When yttrium cyanamide (space group R-3c) is calculated with DFT (r2SCAN), the strongest infrared line is 2079 cm-1, the strongest infrared line's intensity is 12747 km/mol, the total infrared intensity is 18842 km/mol and the highest polar longitudinal frequency is 2253 cm-1.